[DFT (PBEsol)] Nb5Mo in Cmmm: volume of the conventional unit cell (Z = 2) = 204.7 Å³, volume per atom = 17.06 Å³